DFT results

With WC, we obtain for magnesium zirconate (No. 99) (using the MgTiO₃ cell parameters) an electron effective mass m* of 0.41 m_0.

Calculations on a 2D sheet of NaTaOCl₄ (No. 12) (layer number N = 1) with r2SCAN+rVV10 yield a conduction band minimum below the vacuum level of 4.93 eV.

With r2SCAN+U, we obtain for ZrMoO₄ (No. 141) a magnetization M of 0.33 μB per atom.

Calculations on Mn₄AuGeC₂ (No. 187) with r²SCAN yield a Ge 4p electron count per atom (filled states) of 2.9, a Ge 4p-band center vs. EF (occupied states) of -4.52 eV, a C 2p electron count per atom (filled states) of 3.4 and a C 2p-band center vs. EF (occupied states) of -5.35 eV.

With r²SCAN, we obtain for Ti₆TaAl₅ (No. 65) a total DOS at the Fermi energy calculated with SOC of 0.79 per eV per atom and a cohesive energy per atom with spin-orbit coupling (SOC) of 4.79 eV/atom.

With r2SCAN+U, we obtain for MnGa₂WO₈ (No. 65) a theoretical bandgap energy of 1.42 eV.

With r²SCAN, we obtain for Sr2Pd3PtAs4 (P-4m2) an interband imaginary permittivity ε″ at 3 eV of 6.1 and an interband imaginary permittivity ε″ at 5 eV of 6.3.

With r2SCAN+U, we obtain for Cs₂Fe₂ZrMo₆O₂₄ (No. 2) a bulk modulus B0 of 29 GPa.

Calculations on the (001) surface of Li2LaTa2O7 (I4/mmm) with r²SCAN yield an E_surf of 0.87 J/m^2.

With TPSSh, we obtain for LaHf₂NbO₈ (No. 82) a theoretical minimum direct band gap of 4.623 eV.

With GGA-PBEsol, we obtain for In₂AlGaN₃Sb (No. 8) (using the In₂AlGaN₃As cell parameters) a lowest zone-center optical phonon frequency (negative if imaginary) of 29.58 cm-1.

Calculations on molybdenum disulfide (No. 194) with r2SCAN+rVV10 yield a distance to the convex hull of 24 meV atom⁻¹, a cohesive energy of the solid of 5.02 eV/atom and a crystal density of 4.50 g/cm3. Measurements on MoS2 (P63/mmc) find a cohesive energy of 5.18 eV per atom and a density of 4.998 g/cm³ (2H1, calculated from cell data, X-ray).

Calculations on HgAs₂O₆ (No. 162) with r2SCAN+D4 yield a heat of formation of -1.19 eV/atom.

Calculations on PrPd₂As₂ (No. 139) with GGA-PBEsol (remark: 4f moments left out) yield a magnetization M of 0.00 μB per atom.

Calculations on Sc migration by the vacancy mechanism in InP (zinc-blende, on In's site, paired with a vacancy of In, charge -3) with RPA+ on HSE06's orbitals (remark: this method missed its lab check) yield a migration energy barrier for 3D percolation of 1.63 eV.

With HSE06, we obtain for a (22-1)-oriented surface of β-ruthenium tetraphosphide (No. 2) (2 P termination above Ru₃P₈, from the bulk band edges) a conduction band minimum below the vacuum level of 3.73 eV.